Calculated properties

Ge2Y2Te5 (space group P-3m1, trigonal) by rVV10 -> cell volume 289.8 Å³, number of formula units Z 1, volume per atom 32.20 Å³
In3N2Sb (space group I-4m2, tetragonal) by GGA-PBE -> cell volume 259.1 Å³, number of formula units Z 2
In4CdMgO8 (space group F-43m, cubic) by PET-MAD-S 1.6 (machine-learned potential) -> cell volume 746.9 Å³, number of atoms in the cell 56
CdCs2AsH (space group P21/m, monoclinic) by HSE -> cell volume (Z = 2) 353.1 Å³